First-principles data

[DFT-r2SCAN] Mn12P5 (I4/m): net magnetization = 0.3 μB per atom
[DFT-r2SCAN] orthorhombic Eu₃Au (No. 62): theoretical density = 7.89 g/cm^3
[DFT-r2SCAN] NbGa2 (Pnma): interband ε2 at 0.5 eV = 30, interband ε2 at 0.75 eV = 35, interband ε2 at 1 eV = 34, interband ε2 at 1.25 eV = 26, interband ε2 at 1.5 eV = 23, interband ε2 at 2 eV = 22
[DFT-r2SCAN] orthorhombic TlCoRhO₄ (No. 59): cell volume per atom = 14 Å^3/atom